Computed values

DFT-r2SCAN run on CuPdTi in I4mm, no. 107 finished: interband ε2 (0.5 eV) = 3.9, interband ε2 (0.75 eV) = 22, interband ε2 (1 eV) = 20, interband ε2 (1.25 eV) = 20, interband ε2 (1.5 eV) = 28, interband ε2 (2 eV) = 17
r²SCAN+rVV10 run on Sr2IrSbN in P4/mmm finished: interband ε2 (3 eV) = 8.1, interband ε2 (5 eV) = 5.6
DFT-r2SCAN run on InAuPd2 in Pmma, no. 51 finished: interband ε2 (3 eV) = 9.1, interband ε2 (5 eV) = 6.0
DFT-r2SCAN run on Al4Ir2La3 in C2/m, no. 12 finished: interband ε2 (0.5 eV) = 68, interband ε2 (0.75 eV) = 40, interband ε2 (1 eV) = 37, interband ε2 (1.25 eV) = 31, interband ε2 (1.5 eV) = 26, interband ε2 (2 eV) = 18
DFT-r2SCAN run on MnNi5Si in P4/mmm finished: interband ε2 (3 eV) = 12, interband ε2 (5 eV) = 7.9
DFT-r2SCAN run on Ca3Pt2As4 in C2/m finished: interband ε2 (0.5 eV) = 17, interband ε2 (0.75 eV) = 5.2, interband ε2 (1 eV) = 5.5, interband ε2 (1.25 eV) = 8.4, interband ε2 (1.5 eV) = 9.1, interband ε2 (2 eV) = 15
DFT-r2SCAN run on Zn5IrRh2 in I4/mmm, no. 139 finished: interband ε2 (3 eV) = 9.0, interband ε2 (5 eV) = 11
DFT-r2SCAN run on CuRu4Zr5 in P4/mmm, no. 123 finished: interband ε2 (0.5 eV) = 44, interband ε2 (0.75 eV) = 38, interband ε2 (1 eV) = 31, interband ε2 (1.25 eV) = 33, interband ε2 (1.5 eV) = 29, interband ε2 (2 eV) = 22
DFT-r2SCAN run on GaTi3B4 in Pmmm, no. 47 finished: interband ε2 (0.5 eV) = 51, interband ε2 (0.75 eV) = 47, interband ε2 (1 eV) = 35, interband ε2 (1.25 eV) = 25, interband ε2 (1.5 eV) = 23, interband ε2 (2 eV) = 21
r²SCAN+rVV10 run on NaCl-type ThSb finished: interband ε2 (3 eV) = 13, interband ε2 (5 eV) = 6.6
DFT-r2SCAN run on AlAgPd6 in P4/mmm, no. 123 finished: interband ε2 (3 eV) = 9.0, interband ε2 (5 eV) = 5.3
DFT-r2SCAN run on In2Au8Cu in Immm, no. 71 finished: interband ε2 (3 eV) = 6.9, interband ε2 (5 eV) = 4.6
DFT-r2SCAN run on Pd9Cu2Bi in P4/mmm finished: interband ε2 (0.5 eV) = 141, interband ε2 (0.75 eV) = 86, interband ε2 (1 eV) = 57, interband ε2 (1.25 eV) = 42, interband ε2 (1.5 eV) = 33, interband ε2 (2 eV) = 20
DFT-r2SCAN run on Ru2LaCaGe2 in P4mm, no. 99 finished: interband ε2 (0.5 eV) = 12, interband ε2 (0.75 eV) = 14, interband ε2 (1 eV) = 17, interband ε2 (1.25 eV) = 25, interband ε2 (1.5 eV) = 22, interband ε2 (2 eV) = 21
DFT-r2SCAN run on Nb3V8Al in P3m1 finished: interband ε2 (0.5 eV) = 125, interband ε2 (0.75 eV) = 73, interband ε2 (1 eV) = 53, interband ε2 (1.25 eV) = 44, interband ε2 (1.5 eV) = 37, interband ε2 (2 eV) = 31
DFT-r2SCAN run on Mg3Zn5Ga2 in C2/c finished: interband ε2 (3 eV) = 8.8, interband ε2 (5 eV) = 1.7